We ran r²SCAN on Mo1 Ti1 Zr1 (space group Imma, orthorhombic) and found that its mean Bader charge (Zr) is 0.99 e, its mean Bader charge (Ti) is 0.61 e and its mean Bader charge (Mo) is -1.59 e.
We ran r²SCAN on ordered ZnTe0.5Se0.5 (space group R3m, rhombohedral) and found that its powder d is 31.1 pm/V, its largest d with pump and harmonic polarised alike is 52.2 pm/V and its Miller ratio is 0.129 pm/V.
When Cl8 Na2 Pa1 Pb1 (space group P2/m, monoclinic) is calculated with r²SCAN+rVV10, the electrons per atom (filled shells, Cl 3p) is 5.4 and the band centre from the valence band top (filled shells, Cl 3p) is -3.75 eV.
When Zr at the Ca position (Zr_Ca) in As4 Ca2 Mn1 Ni3 (space group C222, orthorhombic) (1 out of 6) is calculated with DFT-LDA, the density of states within about 0.4 eV of the Fermi level is 0.473 states/eV per atom, the spin polarisation near the Fermi level is -5.42 %, the net spin moment of the cell is 10.94 μB and the largest spin moment on one atom is 3.756 μB.
We ran HSE on TlAg2F6 (space group P21/c) and found that its sizes of the largest moments within atomic spheres (Ag) is 0.34 μB.
When LiSH (space group Pmc21) is calculated with r²SCAN + spin-orbit coupling, the valence spin splitting is 0.00 meV and the conduction spin splitting is 0.00 meV.
We ran r²SCAN+rVV10 on C6H13FO5 (space group P21, monoclinic) and found that its electrons per atom (filled shells, F 2p) is 5.3 and its band centre from the valence band top (filled shells, F 2p) is -4.85 eV.
When As1 C2 Se1 Y4 (space group P2/m, monoclinic) is calculated with r²SCAN, the density is 5.484 g/cm³, the mean distance to the nearest neighbour is 2.642 Å, the lattice constant a is 6.549 Å, the lattice constant b is 3.740 Å, the lattice constant c is 6.943 Å and the β of the conventional cell is 108.2 °.
When Al5 Cu1 La1 Pt1 (space group Imm2, orthorhombic) is calculated with r²SCAN, the resistivity times mean free path along worst axis is 20.3 ×10⁻¹⁶ Ω m².
When a-In2O3–HfO2 (66.7 mol% In2O3, 33.3 mol% HfO2) is calculated with r²SCAN+rVV10 (remark: a learned potential made the glass), the harmonic heat capacity (100 K) is 0.153 J/(g K), the harmonic heat capacity (150 K) is 0.220 J/(g K), the harmonic heat capacity (200 K) is 0.271 J/(g K), the harmonic heat capacity (250 K) is 0.309 J/(g K), the harmonic heat capacity (300 K) is 0.335 J/(g K) and the harmonic heat capacity (400 K) is 0.367 J/(g K).
When P-3m1 CaZn2P2(10-11) on Pm-3m PbTiO3(100) is calculated with r²SCAN+rVV10 with HSE06 band edges, the valence offset (film less substrate) is 2.42 eV and the conduction offset (film less substrate) is 1.21 eV.
When Sc2ZrSe4 (space group C2/m) is calculated with r²SCAN, the elastic constant (C11) is 153 GPa, the elastic constant (C12) is 48.7 GPa, the elastic constant (C13) is 28.8 GPa, the elastic constant (C22) is 118 GPa, the elastic constant (C23) is 35.9 GPa and the elastic constant (C33) is 116 GPa.
When Cs5 Ir14 O28 (space group P-6, hexagonal) is calculated with r²SCAN, the volume is 18 Å³/atom.
When Bi1 Pd6 Pt2 (space group C2/m, monoclinic) is calculated with r²SCAN, the nearest neighbours (Pt–Pt) is 2.70 Å, the nearest neighbours (Pd–Pt) is 2.73 Å, the nearest neighbours (Pd–Pd) is 2.78 Å and the nearest neighbours (Pd–Bi) is 2.82 Å.
We ran r²SCAN on the crystalline Cu3Ni/a-ZrO2 interface (remark: a learned potential made the glass; this method failed its lab check) and found that its effective work function is 4.480 eV.
We ran r²SCAN on C2 In1 Sb1 Ti4 (space group P-6m2, hexagonal) and found that its unscreened plasma energy of free electrons is 3.85 eV, its least unscreened plasma energy over polarisations is 1.90 eV, its lowest plasmon is 16.10 eV, its plasmonic quality −ε1/ε2 at 633 nm is 0.16, its sunlight absorbed by an opaque piece is 44 % and its daylight through a 10 nm film is 30 %.
When a neutral Sn vacancy (V_Sn) in ordered Sn0.25Ge0.25Si0.5Se2 (space group C2, monoclinic) (pure-element reservoirs, 48-atom supercell) is calculated with optB88-vdW (remark: doubtful: it includes the strain energy of another functional's geometry), the defect formation energy is 3.7 eV.
We ran r²SCAN on CsRb2Na3Sb2 (space group R-3m) and found that its mean electron mass is 0.16 m_e.
When K2 Li2 Pu1 S4 (space group C2/m, monoclinic) is calculated with r²SCAN, the mean Bader basin volume (K) is 21.9 Å³, the mean Bader basin volume (Li) is 3.4 Å³, the mean Bader basin volume (Pu) is 18.9 Å³ and the mean Bader basin volume (S) is 34.8 Å³.
When hole transport in ordered Mg0.25Cd0.25Zn0.5S (space group I-42m, tetragonal) is calculated with HSE06 + spin-orbit coupling, the Seebeck coefficient at 300 K (doping 1e+18 per cm³) is 591 μV/K, the Seebeck coefficient at 300 K (doping 1e+19 per cm³) is 395 μV/K, the Seebeck coefficient at 300 K (doping 1e+20 per cm³) is 214 μV/K and the Seebeck coefficient at 300 K (doping 1e+21 per cm³) is 83 μV/K.
When B2 Cd1 O6 Si1 (space group R-3, rhombohedral) is calculated with HSE, the calculated band gap is 6.1 eV.
We ran r²SCAN on B1 Fe1 Ta1 (space group P-62m, hexagonal) and found that its states at the Fermi level is 0.39 per eV per atom.
We ran r²SCAN on Ge1 Rh2 Zr2 (space group C2/c, monoclinic) and found that its permittivity at 633 nm (ε1) is 0.22 and its permittivity at 633 nm (ε2) is 24.
When Ag1 P1 S3 (space group C2/m, monoclinic) is calculated with r²SCAN, the elastic constant (C11) is 30.2 GPa, the elastic constant (C12) is 6.7 GPa, the elastic constant (C13) is 10.0 GPa, the elastic constant (C22) is 27.1 GPa, the elastic constant (C23) is 21.2 GPa and the elastic constant (C33) is 41.7 GPa.